{"formula": "W₂SiS₆", "sg": "Aem2, #39", "xc": "r2SCAN+rVV10", "ρ [g cm⁻³]": 4.76, "ΔE vs. competing phases [meV atom⁻¹]": 29, "cohesion energy [eV/atom]": 5.29}
{"formula": "CuRu₂Mo", "sg": "P4/mmm, #123", "xc": "r²SCAN", "ρ [g cm⁻³]": 11.05, "cohesion energy [eV/atom]": 5.37, "D(EF) [per eV per atom]": 0.599}